ReMo2Mn (F-43m)
functional: PBEsol
remark: not the ground state
second-order elastic constant C12: 223.6 GPa
second-order elastic constant C44: 117.0 GPa
largest local spin magnetic moment μ_spin: 2.240 Bohr magnetons
ν_VRH: 0.344
longitudinal acoustic velocity (polycrystalline average): 5.564 km/s
transverse wave speed cT in a polycrystalline solid: 2.710 km/s